- Bi₆GeSe₁₀ [R-3m]: HSE06 with spin–orbit coupling undoped Seebeck coefficient (a, 300 K) -116 μV/K, undoped Seebeck coefficient (a, 600 K) -102 μV/K, undoped Seebeck coefficient (a, 900 K) -99 μV/K
- BiInTeO₆ [P-31c]: DFT (r2SCAN) mean Bader basin volume (Bi) 18.2 Å³, mean Bader basin volume (In) 11.8 Å³, mean Bader basin volume (Te) 8.6 Å³, mean Bader basin volume (O) 14.3 Å³